formula & symmetry & system & theory & upper cut-off frequency enclosing 50% of the integrated spectral thermal conductivity κ(ω) [cm-1] & upper cut-off frequency enclosing 90% of the integrated spectral thermal conductivity κ(ω) [cm-1] \\
\hline
AsP$_5$ & Cm, no. 8 & at 600 K & r²SCAN+rVV10 & 77 & 180 \\
MAB phase Mn2AlB2 & Cmmm & at 600 K & DFT-r2SCAN & 147 & 238 \\
BiIn2S4 & P4/nnc & at 300 K & r²SCAN+rVV10 & 29 & 98 \\
SnP$_2$O$_7$ & P$\bar{1}$, no. 2 & at 600 K & DFT-r2SCAN & 68 & 368 \\
LiSr$_2$CoN$_2$ & P4$_2$/mnm, no. 136 & at 600 K & DFT-r2SCAN & 70 & 139 \\
TaMoN & P4/nmm, no. 129 & at 600 K & DFT-r2SCAN & 123 & 212 \\
La$_3$BeAlS$_7$ & P6$_3$, no. 173 & at 600 K & DFT-r2SCAN & 37 & 166 \\
Mg3CoCl8 & R-3m & at 600 K & r²SCAN+U+rVV10 & 57 & 143 \\
ordered W$_{0.5}$Mo$_{0.5}$Se$_2$ & P$\bar{6}$m2, no. 187 & at 300 K & r²SCAN+rVV10 & 66 & 115 \\
ordered Mg$_{0.75}$Zn$_{0.25}$Te & P$\bar{4}$3m, no. 215 & at 300 K & r²SCAN+rVV10 & 34 & 72 \\
KMnAs & P4/nmm & at 300 K & r²SCAN+rVV10 & 62 & 139 \\
Ce$_3$MnGaS$_7$ & P6$_3$, no. 173 & at 600 K & DFT-r2SCAN & 34 & 78 \\
ZnCoGeO$_4$ & P4$_1$22, no. 91 & at 600 K & r²SCAN+U & 64 & 126 \\
cubic BaF2 & Fm-3m & at 300 K & DFT-r2SCAN & 48 & 131 \\
SrIn$_2$O$_4$ & Fd$\bar{3}$m, no. 227 & at 300 K & DFT-r2SCAN & 47 & 155 \\
BaPbGeO$_4$ & P2$_1$2$_1$2$_1$, no. 19 & at 600 K & DFT-r2SCAN & 27 & 137 \\